Computed values

## Ti2SiC [P4/mmm], -1% uniaxial strain along [100]
HSE06 results
V/N: 13 Å^3/atom

## EuIrSi3 [I4mm], (100) face, terminated by EuIrSi3 over EuIrSi3
r2SCAN results
surface energy γ: 1.3 J m-2

## LaIrPdSb2 [P4/nmm]
r2SCAN results
E_form: -0.9 eV/atom

## Y2PdPt9 [P4/mmm]
r2SCAN results
DOS at the Fermi level: 0.99 per eV per atom

## Pd4Cu5 [Immm]
r2SCAN+SOC results
remark: doubtful: it includes the strain energy of another functional's geometry
E_form: -0.1 eV/atom

## Fr3OAt [P63/mmc]
r2SCAN+rVV10 results
energy above the convex hull: 0.0 meV per atom
volumetric mass density: 6.99 g/cm³
formation enthalpy with spin-orbit coupling: -1.338 eV/atom

## BaIn2O4 [P21/c], electrons
HSE06 results
peak thermoelectric power factor per relaxation time at room temperature: 2.2 ×10¹⁰ W/(m K² s)
peak thermoelectric power factor per relaxation time at 600 K: 6.1 ×10¹⁰ W/(m K² s)
peak thermoelectric power factor per relaxation time at 900 K: 11 ×10¹⁰ W/(m K² s)

## SrAg6Al4Ge2O12 [Cm]
r2SCAN, for the best-conducting or the mean polarisation results
photon energy at which the interband ε2 reaches 1 for the best-conducting or the mean polarization: 3.25 eV
lowest plasmon energy (best-conducting or mean polarization): 2.13 eV

## AgCuS [Cmcm], -1% (001) biaxial strain
PBEsol results
remark: without LO-TO splitting
ω_max(Γ): 317 cm^-1

## Na3Zn2SbO6 [C2/m]
r2SCAN results
bulk modulus B: 113 GPa

## MgS [Pnma]
HSE06 results
theoretical band-gap energy: 4.3 eV

## yellow-phase RbSnI3
r2SCAN+rVV10 and r2SCAN results
electron–LO-phonon coupling constant αe: 3.72
electron polaron binding energy Ep: 53 meV
αh: 3.69
hole polaron stabilization energy: 53 meV
hole-polaron mass m_pol: 1.6 m₀

## ordered WVSi1.5Ge0.5 [Pm], in the W2Ti2Si3Ge lattice
HISS results
DOS within ~0.2 eV of EF: 0.448 states/eV per atom

## YAg2 [I4/mmm]
r2SCAN results
electrical resistivity along the a axis at room temperature: 11 micro-ohm cm
electrical resistivity along the c axis at room temperature: 11 micro-ohm cm

## LiCa2CoH6 [Fm-3m]
r2SCAN results
magnetic moment per atom: 0.0 Bohr magnetons per atom

## ordered Al0.75Ga0.25SF [P3m1]
HSE06+D3 results
theoretical band-gap energy: 5.0 eV

## Ag2LaAs2 [P-3m1]
SevenNet-l3i5 (machine-learned potential) results
V/N: 24 Å^3/atom

## Ca3Zn2Ge4 [C2/m]
r2SCAN results
intensity reflection coefficient at 450 nm: 55 %
intensity reflection coefficient at 550 nm: 46 %
intensity reflection coefficient at 633 nm: 47 %
intensity reflection coefficient at 650 nm: 47 %

## tetragonal BaAu2O4(110)/rhombohedral MgTiO3(0001) junction
r2SCAN+rVV10 results
work per unit area to separate the interface into two free surfaces: 1.76 J m-2
minimum atom–atom distance between film and substrate: 1.92 Å
interface dipole: 1.54 eV

## Sc2Mn3Ir [C2/m]
r2SCAN results
Sc-projected spin moment magnitude from a calculation with spin-orbit coupling: 0.24 μB
net spin magnetic moment including spin–orbit interaction: 2.34 μB per formula unit

## Al3As2P [P3m1]
PET-OMat-S+D3(BJ) (machine-learned potential) results
lowest q = 0 optical phonon frequency ν_opt (minus sign if imaginary): 61.44 cm^-1

## BaAl2GaSi [I4mm]
r2SCAN results
remark: without LO-TO splitting
ω_max(Γ): 306 cm^-1

## V3O4F2 [P-1]
r2SCAN+U results
elastic stiffness C11: 286 GPa
elastic stiffness C12: 138 GPa
elastic stiffness C13: 134 GPa
elastic stiffness C22: 277 GPa
elastic stiffness C23: 114 GPa
elastic stiffness C33: 323 GPa

## Hf2ZrInB [P4/mmm]
r2SCAN results
Vzz(B): 0.00 ×10²¹ V/m²